[HISS] Ru2CoAl2 [I4/mmm] (remark: another spin order may be lower): magnetic moment = 2.55 μB/formula unit
[r2SCAN+D4] rhombohedral BiAlO3 [R3c]: magnetic moment = 0.00 μB per formula unit